Calculated properties

Nd2Er3Te6 in C2/m by r2SCAN+rVV10 => ρ_calc 7.40 g/cm^3, E_compound − E_competing phases -5 meV per atom, density of states at the Fermi level 0.44 per eV per atom
LaSc2Au3 in No. 123 by DFT-r2SCAN => volume per atom 21.5 Å3/atom
Rb3AlP2 in No. 72 by r2SCAN+rVV10 => electron effective mass me* along the a direction 0.20 m₀, effective mass of electrons along the crystallographic b axis 0.27 m₀, electron effective mass along the c axis 0.33 m₀
La3O4At in No. 123 by DFT-r2SCAN => ΔHf -3.40 eV/atom
Ge2O3 in R-3, sheet, 1 layer by r2SCAN+rVV10 => ΔHf -1.62 eV/atom
Ba(NO3)Cl in Pnma by DFT-r2SCAN => compression modulus 36 GPa
Ga2AlSb2As in No. 44 by DFT-PBEsol => compression modulus 58 GPa
Rb2ThPbS4 in No. 10 by DFT-HSE06 (remark: doubtful: it includes the strain energy of another functional's geometry) => ΔHf -1.54 eV/atom
RbLi2Be2F7 in No. 14 by DFT-r2SCAN => energy above hull (E_hull) 0.0 meV per atom, crystal binding energy relative to isolated atoms 4.84 eV/atom, ρ_calc 2.78 g/cm^3
HfZrTiS6, chlorine-for-sulfur substitution (ClS) (next to 2 Hf and 1 Zr) in a sheet, with 3.33% chlorine by DFT (LDA) => valence band maximum below the vacuum level 5.58 eV
HfZrS3Se in C2/m, sheet, 3 layers by HSE06+D3 => cleavage energy Ecl 0.25 J m⁻²
MgAl in No. 63 by DFT-r2SCAN => mean Bader atomic volume of magnesium 7.5 Å3, mean Bader atomic volume of aluminum 31.1 Å3
Sr2ZrSnO6(010) slab in No. 14, 11.5 Å thick film by DFT-r2SCAN => valence band maximum below the vacuum level 6.16 eV
K3VO4 in P213, (111) surface by r2SCAN+U (remark: may be polar) => surface energy 0.40 J m⁻²
tetragonal PbTiO3(100) contacted by orthorhombic CuTe(001) by r2SCAN+rVV10 with HSE06 band edges (remark: this method failed a lab check: a barrier's change between two metals on one substrate) => n-type SBH 1.82 eV, p-type SBH 1.04 eV
HgSn4Se8 in No. 166 by r2SCAN+rVV10 => mean Bader atomic volume of mercury 22.2 Å3, mean Bader atomic volume of tin 17.8 Å3, mean Bader atomic volume of selenium 31.7 Å3
LaYRu in No. 189 by DFT-r2SCAN => Fermi-level DOS projected onto La 5d orbitals (per eV per La atom) 0.80, Fermi-level DOS projected onto La 4f orbitals (per eV per La atom) 0.069, Fermi-level DOS projected onto Y 4d orbitals (per eV per Y atom) 0.64, Fermi-level DOS projected onto Ru 4d orbitals (per eV per Ru atom) 0.31
Ba2TiSnSe6 in Fm-3m by DFT-r2SCAN (remark: without LO-TO splitting) => highest phonon wavenumber at q = 0 (without LO–TO splitting) 232 cm-1
LaLuAg2O2 in No. 74 by DFT-HSE06 => ΔHf -2.05 eV/atom
PdCl4 in C2/c by r2SCAN+rVV10 => energy separation between the two highest valence bands 0.07 eV
CuSbAsO6 in No. 15 by DFT-r2SCAN => compression modulus 119 GPa
LaYRh4Si4 in No. 123 by DFT-r2SCAN => lanthanum electric field gradient (Vzz) -8.36 ×10²¹ V/m², asymmetry parameter η of the La EFG tensor 0.00, magnitude of e²qQ/h at the La site 41.6 MHz, highest NQR transition frequency for La 8.92 MHz, yttrium electric field gradient (Vzz) -2.83 ×10²¹ V/m², asymmetry parameter η of the Y EFG tensor 0.00
ordered Hf0.5Zr0.5O2 in No. 115 by DD-RSH-CAM with spin-orbit coupling => calculated E_gap 6.94 eV
MgTe0.125Se0.875/Al0.625In0.375As interface, strained to InP (110) by HSE06 + spin-orbit coupling (remark: this method failed a lab check: barrier for electrons) => CBM of the second layer relative to the first layer -0.290 eV
amorphous Si0.79B0.12Ba0.09OxNy (N/(N+O) = 0.19) by r2SCAN+rVV10 (remark: a learned potential made the glass) => volumetric mass density 2.740 g/cm^3, Young's modulus 78.129 GPa, average cation coordination 4.178, mean bond length 1.828 Å, formation energy -2.546 eV/atom
CuMg2AlS4 in I-4 by DFT-HSE06 => calculated E_gap 3.47 eV
SrYPt2As2 in No. 194 by PBEsol + spin-orbit coupling => superconducting gap Δ 0.086 meV, London magnetic penetration depth 65 nm, coherence length in the superconducting state 940 nm, phonon-enhanced Sommerfeld coefficient 7.2 mJ/(K² mol of formula units), electronic density of states N(EF) for both spin directions 0.35 per eV per atom, Drude plasma frequency 3.7 eV
PdGeF6 in No. 163 by DFT-r2SCAN => modulus of elasticity in shear 30.2 GPa, Young's modulus 75.9 GPa, Poisson's ratio ν 0.26, ρ_calc 5.01 g/cm^3, bulk modulus 51.8 GPa, universal anisotropic index 1.6
Cs3K2AuSb2 in R-3m by DFT-PBEsol => lowest ω_opt(Γ) (< 0 if imaginary) 34.92 cm-1, average high-frequency dielectric constant 7.419, isotropically averaged refractive index n(λ → ∞) 2.724
C6H4N6 in No. 14 by r2SCAN+rVV10 => mean Bader atomic volume of carbon 10.2 Å3, mean Bader atomic volume of hydrogen 6.4 Å3, mean Bader atomic volume of nitrogen 13.8 Å3
AlB2-type ScB2 in P6/mmm by DFT (LDA) => D(E) averaged from about 0.2 eV below to about 0.2 eV above EF 0.318 states/eV per atom, mean Fermi speed 5.901 10⁵ m/s
CaSc2S4 in No. 62, at a temperature of 600 K by DFT-r2SCAN => intragranular κ_lat along the a axis (grain size 100 nm) 1.1 W/(m·K), lattice thermal conductivity κL of an individual 100 nm crystallite along the b axis 2.4 W/(m·K), intragranular κ_lat along the c axis (grain size 100 nm) 1.4 W/(m·K)